## AuRbTe [P6<sub>3</sub>/mmc]
r2SCAN+rVV10 results
Rb 4p orbital occupancy per atom: 6.0
occupied Rb 4p band centre relative to E<sub>F</sub>: -11.89 eV
Au 5d orbital occupancy per atom: 9.8
occupied Au 5d band centre relative to E<sub>F</sub>: -4.36 eV
Te 5s orbital occupancy per atom: 1.8
occupied Te 5s band centre relative to E<sub>F</sub>: -11.78 eV